Calculated properties

With r2SCAN+rVV10, we obtain for trigonal Hg₂ReF₆ (P-31m) a resistivity times mean free path along worst axis of 114 ×10⁻¹⁶ Ω m².
Calculations on orthorhombic TaVNi (Amm2) with DFT-r2SCAN yield a resistivity times mean free path along worst axis of 26.9 ×10⁻¹⁶ Ω m².
With DFT-r2SCAN, we obtain for triclinic Pd₆Pt₂Ge (P-1) a resistivity times mean free path along worst axis of 13.0 ×10⁻¹⁶ Ω m².
With DFT-r2SCAN, we obtain for Ca2Cu3Ga4 (Fmmm) a resistivity times mean free path along worst axis of 13.3 ×10⁻¹⁶ Ω m².
Calculations on rhombohedral Mg₄PdPt₃ (R-3m) with DFT-r2SCAN yield a resistivity times mean free path along worst axis of 11.0 ×10⁻¹⁶ Ω m².
Calculations on tetragonal CoNiZn₂ (P4/mmm) with DFT-r2SCAN yield a resistivity times mean free path along worst axis of 13.1 ×10⁻¹⁶ Ω m² and a spin polarisation of current of 54 %.
Calculations on orthorhombic Ni₄Cu₃Sn (Pmma) with DFT-r2SCAN yield a resistivity times mean free path along worst axis of 14.8 ×10⁻¹⁶ Ω m².
Calculations on tetragonal Ir₂MoIn (P4/mmm) with DFT-r2SCAN yield a resistivity times mean free path along worst axis of 9.69 ×10⁻¹⁶ Ω m².